Calculated properties

## rhombohedral lanthanum aluminum oxide (R-3c, no. 167), H at an interstitial site (H_i), in the growth that favours it most
r2SCAN with HSE06 band edges results
remark: further charges may be stable
formation energy ΔEf with the Fermi level at the center of the bandgap: 1.84 eV

## alpha-beryllium dichloride (Ibam, no. 72), S incorporated on the Cl sublattice (SCl), in the growth that favours it most
r2SCAN+rVV10 with HSE06 band edges results
formation energy ΔEf with the Fermi level at the center of the bandgap: 1.13 eV

## Be2TeSe (I-42d, no. 122), F incorporated on the Se sublattice (FSe), in the growth that favours it most
r2SCAN with HSE06 band edges results
formation energy ΔEf with the Fermi level at the center of the bandgap: 2.21 eV

## YZnPO (R-3m, no. 166), Al incorporated on the Zn sublattice (AlZn), in the growth that favours it most
r2SCAN with HSE06 band edges results
formation energy ΔEf with the Fermi level at the center of the bandgap: 1.51 eV

## La2MgZnTe5 (Cmc21), F on Te's site, site 4a at 0 0.29 0.02, in the growth that favours it most
r2SCAN+rVV10 with HSE06 band edges results
remark: further charges may be stable
formation energy ΔEf with the Fermi level at the center of the bandgap: 1.16 eV

## trigonal trimagnesium diantimonide, Fe incorporated on the Mg sublattice (FeMg), site 2d at 1/3 2/3 0.37, in the growth that favours it most
r2SCAN+rVV10 with HSE06 band edges results
remark: further charges may be stable
formation energy ΔEf with the Fermi level at the center of the bandgap: 1.12 eV

## Zn2TeSe (R3m, no. 160), Al incorporated on the Zn sublattice (AlZn), site 3a at 0 0 0, in the growth that favours it most
r2SCAN+rVV10 with HSE06 band edges results
formation energy ΔEf with the Fermi level at the center of the bandgap: 0.05 eV

## LaY7O12 (C2/c), La on Y's site, site 8f at 0.22 0.25 0.72, in the growth that favours it most
r2SCAN with HSE06 band edges results
formation energy ΔEf with the Fermi level at the center of the bandgap: 0.18 eV